Calculated properties

Formula, Symmetry, Method, Remark, Result
trigonal BaPtV2O8, P-3, r²SCAN, -, Ba c-axis RMS displacement at 298 K 0.090 Å; rms displacement of Ba perpendicular to c at 298 K 0.120 Å; Pt c-axis RMS displacement at 298 K 0.078 Å; rms displacement of Pt perpendicular to c at 298 K 0.064 Å; V c-axis RMS displacement at 298 K 0.083 Å; rms displacement of V perpendicular to c at 298 K 0.074 Å
monoclinic Au2HgSiS3Se, Cm, GW (G₀W₀@PBE), -, theoretical lowest direct band-gap energy E_dir 1.523 eV
tetragonal Hf3Si2(100) grown on tetragonal Cu2CdSiTe4(110), -, r2SCAN+rVV10, this method failed a lab check: work of separation, work of separation 2.41 J m-2
monoclinic Sc4GePTe2, P2/m, r²SCAN, -, Sc–P nearest-neighbor distance 2.68 Å; Sc–Ge nearest-neighbor distance 2.69 Å; Sc–Te nearest-neighbor distance 2.97 Å
W2Rh2Pt, C2/c, r²SCAN, -, density of states at the Fermi energy including spin-orbit interaction 0.68 per eV per atom; cohesive energy with SOC 6.33 eV atom⁻¹
tetragonal KMg4SbBi2, P4/mmm, HSE06, -, theoretical lowest direct band-gap energy E_dir 1.229 eV
Zr6BSb2, P-62m, r²SCAN, -, shear modulus G 75.8 GPa; modulus of elasticity 189 GPa; Poisson ratio (ν) 0.25; ρ 7.17 g/cm3; bulk modulus B 126 GPa; AU 0.14
cubic CaCu4In, F-43m, PBEsol, -, density of states within about 0.4 eV of the Fermi energy 0.434 states/eV per atom